First-principles data

formula  space group  theory  optical absorption per unit volume of a small spherical particle in water between 400 and 700 nm [μm²/μm³]  optical absorption per unit volume of a small spherical particle in water between 700 and 1350 nm [μm²/μm³]
Tm$_2$Ni$_3$Si$_5$  Ibam  r2SCAN  13  5.9
MgPt$_7$As$_2$  I4/mmm  r2SCAN  14  4.5
Ti$_2$AgAl  P4/mmm  r2SCAN  18  7.0
Zr$_5$Sn$_2$Si$_2$  Cmce  r2SCAN  14  5.7
CaNbIr  P4/nmm  r2SCAN  15  8.9
SrMg$_3$Au  P2$_1$/m  r2SCAN  21  3.9
CeLu$_3$Ru$_3$  R3m  r2SCAN  12  4.2
CuGa$_5$  P2$_1$/m  r2SCAN  7.2  2.6